First-principles data

Crystal, Symmetry, Method, Remark, Total spin moment per formula unit [μB]
monoclinic ZrVAs2Cl2, "Pm, no. 6", PBE+D3(BJ), another spin order may be lower, 0.94
tetragonal Mg7Be8Al2Si15P32, "P-4, no. 81", LAK, -, 0.00